Computed values

InAlBSb₃ (space group Cm) by PET-MAD-S 1.6 (machine-learned potential) -> cell volume V (Z = 2) 319.9 Å³
Hg₃ZnSe₂Te₂ (space group Pmm2) by Stillinger-Weber (force field) -> cell volume V (8 atoms) 235.0 Å³
LiSrCu2P2 (space group P-3m1) by r2SCAN -> cell volume V 98.76 Å³, number of formula units Z 1
LuGa4AlP6 (space group P3m1) by PBEsol -> cell volume V (Z = 1) 256.6 Å³, volume per atom 21.39 Å³
FrMgI₃ (space group P6₃/mmc) by optB88-vdW -> cell volume V (Z = 2) 411.0 Å³
InGa₂AlSb₄ (space group Amm2) by MACE-MPA-0 (machine-learned potential) -> cell volume V 501.4 Å³, number of formula units Z 2, volume per atom 31.34 Å³
CrS (space group C2/c) by HSEsol -> cell volume V 133.4 Å³, number of atoms in the cell 8
CuZn₂O₃ (space group Imm2) by r2SCAN -> cell volume V (12 atoms) 134.4 Å³, volume per atom 11.20 Å³
Ca₂TeO₅ (space group C2/c) by r2SCAN -> cell volume V 409.3 Å³, number of atoms in the cell 32
TlFeBr3 (space group Pnma) by PBEsol -> cell volume V (20 atoms) 522.1 Å³
NaZnHI₂ (space group Pmmm) by SevenNet-0 (machine-learned potential) -> cell volume V 123.7 Å³, number of atoms in the cell 5
Hg₆MgZnS₆Se₂ (space group Cm) by PET-MAD-S 1.6 (machine-learned potential) -> cell volume V (32 atoms) 822.1 Å³
RhPO4 (space group Pnma) by r2SCAN -> cell volume V (Z = 4) 259.0 Å³, volume per atom 10.79 Å³
Mg₂Pd (space group I4/mcm) by BEEF-vdW -> cell volume V 234.4 Å³, number of formula units Z 4
half-Heusler NbCoGe by SevenNet-0 (machine-learned potential) -> cell volume V 192.3 Å³, number of formula units Z 4
Ba2NiSeO6 (space group Fm-3m) by PBEsol (remark: not the ground state) -> cell volume V (40 atoms) 492.6 Å³
SrScS₂ (space group R3̄m) by r2SCAN -> cell volume V (hexagonal axes, 12 atoms) 261.4 Å³, volume per atom 21.78 Å³
SrCuSeF (space group P4/nmm) by AM05 -> cell volume V (8 atoms) 141.6 Å³, volume per atom 17.70 Å³
Ag₂ZnPbS₄ (space group I4̄) by r2SCAN -> cell volume V (16 atoms) 379.5 Å³, volume per atom 23.72 Å³
Li₃H₂F (space group P3̄m1) by vdW-DF-cx -> cell volume V 50.97 Å³, number of formula units Z 1
ordered LiCl₀.₅I₀.₅ (space group R3̄m) by RPBE -> cell volume V (hexagonal axes, 12 atoms) 285.8 Å³
Rb₂AgCl₇ (space group C2/m) by HSE06 -> cell volume V 651.5 Å³, number of formula units Z 2
NiFe (space group R-3m) by EAM (force field) -> cell volume V (hexagonal axes, Z = 3) 67.43 Å³
GaBNAs (space group P6̄m2) by r²SCAN+D3(BJ) -> cell volume V (Z = 1) 64.20 Å³